Computed values

## LiInGe2O6 in C2/c, monoclinic
Kwant, on bands from HSE06 with spin-orbit coupling results
remark: or more, for an indirect gap, without phonons
tunnelling resistance at zero bias: 5 log₁₀ of Ω cm²